With PET-OMat-S (machine-learned potential), we obtain for BAlAsSb (R3m) a volume of the conventional unit cell (hexagonal axes) of 253.8 Å³, a number of atoms in the cell of 12 and a volume per atom of 21.15 Å³.
Calculations on beta-SrCN2 (R-3m) with r2SCAN+rVV10 yield a volume of the conventional unit cell (hexagonal axes, Z = 3) of 203.6 Å³.